Simulation summary

| Compound | Symmetry | Method | Electron effective mass m* [m_e] |
|---|---|---|---|
| Tl2PbBr2I2 | C2/m | LDA | 0.45 |
| ScGeNO2 | #74 | TM | 0.98 |
| Ti2Ni2InBi intermetallic | #122 | r2SCAN | 0.94 |
| Cs3CrH6 | Fm-3m | r2SCAN | 0.62 |